Calculated properties

With r2SCAN meta-GGA, we obtain for TiMoB in Cmcm a unit-cell volume (12 atoms) of 145.8 Å³.
Calculations on Cs2SnGeBr6 in P4/mmm with DFT (PBEsol) yield a volume of the conventional unit cell of 711.0 Å³ and a number of formula units Z of 2.
Calculations on MgIn2 in I4/mmm with DFT (PBEsol) yield a cell volume V (Z = 2) of 141.0 Å³.
With HSE06+D3, we obtain for rhombohedral Bi$_{2}$Se$_{3}$ a unit-cell volume (hexagonal axes, Z = 3) of 436.6 Å³ and a volume per atom of 29.11 Å³.
With r2SCAN+U, we obtain for Mg6CrVO8 in P4/mmm a unit cell volume (Z = 1) of 153.6 Å³.
Calculations on TiTaRe2 in Pmmm with r2SCAN+SOC yield a cell volume V (4 atoms) of 62.36 Å³ and a volume per atom of 15.59 Å³.
Calculations on NbCo$_{3}$Rh$_{4}$ in P4/mmm with r2SCAN meta-GGA yield a unit cell volume (8 atoms) of 106.7 Å³.
With DFT (PBE), we obtain for YTeF in P4/nmm a volume of the conventional unit cell of 124.5 Å³, a number of atoms in the cell of 6 and a volume per atom of 20.75 Å³.
With HSE06 hybrid DFT, we obtain for Zr3TiNb4O12N4 in P1 a volume of the unit cell of 261.8 Å³ and a number of formula units Z of 1.
Calculations on 3C-SiC with PBE+D4 yield a unit-cell volume of 81.86 Å³, a number of formula units Z of 4 and a volume per atom of 10.23 Å³.
With BEEF-vdW, we obtain for SrN$_{3}$Br in P2$_{1}$/m a volume of the conventional unit cell of 194.7 Å³ and a number of atoms in the cell of 10.
Calculations on NiGe in P213 with PET-OMAD-S (machine-learned potential) yield a conventional cell volume (8 atoms) of 101.1 Å³ and a volume per atom of 12.64 Å³.
With SCAN+rVV10, we obtain for HfZr$_{3}$Nb$_{2}$N$_{6}$ in P$\bar{6}$m2 a cell volume of 136.4 Å³, a number of formula units Z of 1 and a volume per atom of 11.36 Å³.
Calculations on GaAl$_{2}$As$_{3}$ in Cm with r2SCAN meta-GGA yield a unit cell volume (Z = 2) of 274.0 Å³.
With TPSS, we obtain for TiV2 in Fd-3m a cell volume V (24 atoms) of 350.4 Å³.
With vdW-DF3-opt1, we obtain for BiHfZr$_{2}$N$_{4}$ in P2/m a unit cell volume of 104.2 Å³ and a number of atoms in the cell of 8.
Calculations on Mg4SiGeO8 in P3m1 with r2SCAN-L yield a cell volume of 149.0 Å³ and a number of formula units Z of 1.
Calculations on BaAg$_{2}$SiO$_{3}$Se in Cmm2 with HSE06 hybrid DFT yield a unit cell volume of 585.4 Å³ and a number of atoms in the cell of 32.
Calculations on Ca$_{5}$RhPd$_{4}$ in P4/mmm with r2SCAN+rVV10 yield a conventional cell volume (Z = 1) of 206.4 Å³ and a volume per atom of 20.64 Å³.
Calculations on LiCuP$_{2}$ in C2/m with DFT (PBEsol) yield a volume of the unit cell (Z = 2) of 136.4 Å³.
With r2SCAN meta-GGA, we obtain for HfSn$_{3}$S$_{8}$ in R$\bar{3}$m a unit cell volume (hexagonal axes, 36 atoms) of 848.9 Å³ and a volume per atom of 23.58 Å³.
Calculations on CaFeAs2 in P21/m with r2SCAN meta-GGA yield a unit cell volume (Z = 2) of 161.2 Å³.
With r2SCAN meta-GGA, we obtain for AuAlWO$_{6}$ in P$\bar{1}$ a unit cell volume of 214.2 Å³, a number of atoms in the cell of 18 and a volume per atom of 11.90 Å³.
With PET-OMat-S+D3(BJ) (machine-learned potential), we obtain for MgF$_{2}$ in Pa$\bar{3}$ a volume of the unit cell of 122.9 Å³ and a number of formula units Z of 4.